First-principles data

CSe2 [P42/mnm, tetragonal]
functional: rev-vdW-DF2
unit cell volume: 182.8 Å³
number of atoms in the cell: 6
volume per atom: 30.47 Å³

Fe4Co3Ni [P4/mmm, tetragonal]
functional: EAM (force field)
unit cell volume (Z = 1): 91.27 Å³
volume per atom: 11.41 Å³